Calculated properties

We ran DFT-r2SCAN on Ho3PrS6 [P21/m] and found that its phonon contribution to the Helmholtz free energy (T = 50 K) is 34 meV/atom, its phonon contribution to the Helmholtz free energy (T = 100 K) is 30 meV/atom, its phonon contribution to the Helmholtz free energy (T = 200 K) is 12 meV/atom, its phonon contribution to the Helmholtz free energy (T = 298 K) is -16 meV/atom, its phonon contribution to the Helmholtz free energy (T = 600 K) is -145 meV/atom and its phonon contribution to the Helmholtz free energy (T = 1000 K) is -376 meV/atom.

When Al9Ir2 [P21/c] is calculated with DFT-r2SCAN, the phonon contribution to the Helmholtz free energy (T = 50 K) is 43 meV/atom, the phonon contribution to the Helmholtz free energy (T = 100 K) is 41 meV/atom, the phonon contribution to the Helmholtz free energy (T = 200 K) is 28 meV/atom, the phonon contribution to the Helmholtz free energy (T = 298 K) is 5 meV/atom, the phonon contribution to the Helmholtz free energy (T = 600 K) is -105 meV/atom and the phonon contribution to the Helmholtz free energy (T = 1000 K) is -310 meV/atom.